DFT results

Within r2SCAN+U, tetragonal Cu2ZrO4 [I41/a] is found to have a magnetic moment per formula unit of 0.00 μB.